{"compound": "BaLaMn2O5", "space_group": "P4/mmm", "method": "DFT-r2SCAN", "mean spins with what they induce (Mn) [μB]": 4.34}
{"compound": "KEuPSe4", "space_group": "Pnma", "method": "r2SCAN+U", "mean spins with what they induce (Eu) [μB]": 6.97}
{"compound": "HfNi4Pd", "space_group": "F-43m", "method": "DFT-r2SCAN", "mean spins with what they induce (Ni) [μB]": 0.30}
{"compound": "MnF2", "space_group": "Fm-3m", "method": "r2SCAN+U", "mean spins with what they induce (Mn) [μB]": 5}
{"compound": "Li2VI4", "space_group": "Cmmm", "method": "r2SCAN+U+rVV10", "mean spins with what they induce (V) [μB]": 3}
{"compound": "Ho2CuGe4O12", "space_group": "P-1", "method": "r2SCAN+U", "mean spins with what they induce (Cu) [μB]": 1}
{"compound": "Ca2CrF6", "space_group": "P4_2/mnm", "method": "r2SCAN+U", "mean spins with what they induce (Cr) [μB]": 4}
{"compound": "BaMnS3", "space_group": "C2/c", "method": "DFT-r2SCAN", "mean spins with what they induce (Mn) [μB]": 2.9}